DFT results

Calculations on Mo3SeCl7 (P3m1) with rev-vdW-DF2 yield a mass per unit volume of 4.19 g/cm^3 and an E_compound − E_competing phases of -13 meV per atom.
With HSE06 hybrid DFT, we obtain for MgLi2Ge (Fm-3m) a mass per unit volume of 2.95 g/cm^3 and an E_compound − E_competing phases of 80 meV per atom.
With r2SCAN meta-GGA, we obtain for RhNiP3S (Pc) a mass per unit volume of 5.52 g/cm^3, an E_compound − E_competing phases of 38 meV per atom and a cohesion energy of 4.48 eV/atom.
With r2SCAN meta-GGA, we obtain for Hg4Pt (Im-3m) a mass per unit volume of 13.36 g/cm^3, an E_compound − E_competing phases of -88 meV per atom, a cohesion energy of 1.66 eV/atom and a DOS at EF of 0.21 per eV per atom.
Calculations on MnCuZn (Imma) with GGA-PBE yield a mass per unit volume of 7.47 g/cm^3, an E_compound − E_competing phases of 101 meV per atom, a cohesion energy of 2.81 eV/atom and a DOS at EF of 0.07 per eV per atom.
With r2SCAN meta-GGA, we obtain for Ni2HfMgH6 (Amm2) a mass per unit volume of 7.03 g/cm^3, an E_compound − E_competing phases of 34 meV per atom, a cohesion energy of 3.43 eV/atom and a DOS at EF of 0.25 per eV per atom.
Calculations on Cu5Pd2 (P6/mmm) with GGA-PBE yield a mass per unit volume of 9.60 g/cm^3, an E_compound − E_competing phases of 78 meV per atom, a cohesion energy of 3.60 eV/atom and a DOS at EF of 0.38 per eV per atom.
With GGA-PBE, we obtain for AlNi6Si2 (P-62m) a mass per unit volume of 7.12 g/cm^3, a cohesion energy of 5.05 eV/atom and a DOS at EF of 0.54 per eV per atom.
Calculations on VSiO9P2 (P4/ncc) with r2SCAN+U yield a mass per unit volume of 3.04 g/cm^3 and an E_compound − E_competing phases of 6 meV per atom.
With r2SCAN meta-GGA, we obtain for FeCoKSe2 (I-4m2) a mass per unit volume of 4.95 g/cm^3, an E_compound − E_competing phases of 95 meV per atom, a cohesion energy of 3.71 eV/atom and a DOS at EF of 0.36 per eV per atom.
Calculations on AgLiCs2Cl4 (I-42d) with r2SCAN meta-GGA yield a mass per unit volume of 3.71 g/cm^3, an E_compound − E_competing phases of 34 meV per atom and a cohesion energy of 3.17 eV/atom.
Calculations on La2PTe (P4/mmm) with GGA-PBEsol yield a mass per unit volume of 6.104 g/cm^3, an average nearest-neighbour interatomic distance of 3.094 Å, an average distance between Te and its 6 nearest neighbours of 3.096 Å and an average distance between P and its 6 nearest neighbours of 3.096 Å.
With r2SCAN meta-GGA, we obtain for CoY2Ge6 (Amm2) a mass per unit volume of 6.48 g/cm^3, a cohesion energy of 4.50 eV/atom and a DOS at EF of 0.43 per eV per atom.
With r2SCAN+U, we obtain for CrMnSr2O6 (Fm-3m) a mass per unit volume of 5.68 g/cm^3, an E_compound − E_competing phases of 37 meV per atom and a DOS at EF of 0.29 per eV per atom.
With r2SCAN meta-GGA, we obtain for Al4FeMn (F222) a mass per unit volume of 4.42 g/cm^3, a cohesion energy of 3.90 eV/atom and a DOS at EF of 0.335 per eV per atom.
Calculations on Pt2Ag2O7 (Fd-3m) with r2SCAN meta-GGA yield a mass per unit volume of 9.39 g/cm^3, a cohesion energy of 3.77 eV/atom and a DOS at EF of 0.28 per eV per atom.
With r2SCAN+U, we obtain for MnCdCl4 (Fdd2) a mass per unit volume of 3.59 g/cm^3 and an E_compound − E_competing phases of 21 meV per atom.
Calculations on Ag3O (R-3c) with r2SCAN meta-GGA yield a mass per unit volume of 8.93 g/cm^3, a cohesion energy of 2.84 eV/atom and a DOS at EF of 0.43 per eV per atom.
With r2SCAN+rVV10, we obtain for LuRbO2 (R-3m) a mass per unit volume of 7.58 g/cm^3, an E_compound − E_competing phases of -116 meV per atom and a cohesion energy of 5.80 eV/atom. When it is measured, the density is 7.6 g/cm³.
Calculations on V2SrBa2O8 (R3m) with r2SCAN meta-GGA yield a mass per unit volume of 4.96 g/cm^3, an E_compound − E_competing phases of 9 meV per atom and a cohesion energy of 6.05 eV/atom.
With r2SCAN meta-GGA, we obtain for LiKSe (P4/nmm) a mass per unit volume of 2.84 g/cm^3, an E_compound − E_competing phases of -48 meV per atom and a cohesion energy of 3.06 eV/atom.
Calculations on Ni5Lu2C3 (P4/mbm) with r2SCAN meta-GGA yield a mass per unit volume of 9.16 g/cm^3, an E_compound − E_competing phases of 4 meV per atom, a cohesion energy of 5.82 eV/atom and a DOS at EF of 0.34 per eV per atom.
Calculations on BiRhLa (Pnma) with GGA-PBE yield a mass per unit volume of 9.98 g/cm^3, an E_compound − E_competing phases of 21 meV per atom, a cohesion energy of 4.92 eV/atom and a DOS at EF of 1.02 per eV per atom.
With r2SCAN+rVV10, we obtain for Ca5Li4C2 (I4/mmm) a mass per unit volume of 1.56 g/cm^3, a cohesion energy of 2.91 eV/atom and a DOS at EF of 0.618 per eV per atom.
Calculations on WTaKO6 (Cm) with r2SCAN meta-GGA yield a mass per unit volume of 6.84 g/cm^3 and a cohesion energy of 6.39 eV/atom.
With r2SCAN+rVV10, we obtain for CeLi2Br2Cl4 (C2/m) (nonmagnetic calculation) a mass per unit volume of 3.42 g/cm^3 and a cohesion energy of 3.80 eV/atom.
With r2SCAN+rVV10, we obtain for Pb2FeMoO6 (Fm-3m) a mass per unit volume of 8.85 g/cm^3, an E_compound − E_competing phases of 44 meV per atom, a cohesion energy of 5.14 eV/atom and a DOS at EF of 0.18 per eV per atom.
With r2SCAN meta-GGA, we obtain for ScK2RbF6 (P21/c) a mass per unit volume of 2.97 g/cm^3, an E_compound − E_competing phases of 19 meV per atom and a cohesion energy of 4.72 eV/atom.
Calculations on SCl5PO (P21/m) with r2SCAN+D4 yield a mass per unit volume of 2.04 g/cm^3 and an E_compound − E_competing phases of 46 meV per atom.
Calculations on NiTi2B2 (Cmmm) with r2SCAN meta-GGA yield a mass per unit volume of 5.59 g/cm^3, an E_compound − E_competing phases of 25 meV per atom, a cohesion energy of 6.09 eV/atom and a DOS at EF of 0.55 per eV per atom.
Calculations on Bi2CdBaNa2 (Pmc21) with r2SCAN+rVV10 yield a mass per unit volume of 6.09 g/cm^3, an E_compound − E_competing phases of -19 meV per atom, a cohesion energy of 2.49 eV/atom and a DOS at EF of 0.00 per eV per atom.
Calculations on L10 PtCo (P4/mmm) with r2SCAN meta-GGA yield a mass per unit volume of 15.79 g/cm^3, a cohesion energy of 5.34 eV/atom and a DOS at EF of 0.70 per eV per atom. In the lab, PtCo (phase not stated) shows a density of 15.74 g/cm³ (annealed, partially ordered).